Computed values

Within LDA, orthorhombic Al$_{2}$Rh$_{2}$Y in Fmmm is found to have a calculated band gap of 0.0 eV.
SmNi2Sb2 in P4/nmm was studied in PBEsol (remark: not the ground state), where its lattice constant a equals 4.419 Å, its lattice constant c equals 9.890 Å, its density equals 8.793 g/cm³, its mean distance to the nearest neighbour equals 2.654 Å and its shortest distance between two atoms equals 2.477 Å.